DFT results

r2SCAN with the coupling to phonons predicts that TiNb3C4 (titanium niobium carbide) in Cmmm has a Sommerfeld coefficient γ in r2SCAN of 11.27 mJ/(mol K²).